Be4 O1 Se3 (P-43m), with the lattice vectors of Be4S3O by r²SCAN (remark: without LO-TO splitting) -> maximum zone-center phonon frequency (no LO-TO splitting) 744 cm-1
Hg2 O6 Pb1 Te1 (R-3) by r²SCAN -> absolute value of the nuclear quadrupole coupling constant of oxygen 6.81 MHz, highest ν_NQR(O) 1.86 MHz
Sb1 Sc3 Si1 (I4/mmm) by r²SCAN (remark: the magnetic order is undecided) -> largest atomic magnetic moment 0.11 μ_B, saturation magnetic polarisation Js 0.02 T, spin polarization ratio at the Fermi energy (absolute value) 30 %, FM stabilisation energy against the most favourable competing order 1 meV per magnetic atom
CoAsTe (Pbca) by r²SCAN -> n(Co 3d) per atom summed over filled states 7.9, VBM-referenced center of mass of the occupied Co 3d partial DOS -1.88 eV, n(As 4s) per atom summed over filled states 1.7, VBM-referenced center of mass of the occupied As 4s partial DOS -11.12 eV, n(As 4p) per atom summed over filled states 3.5, VBM-referenced center of mass of the occupied As 4p partial DOS -3.60 eV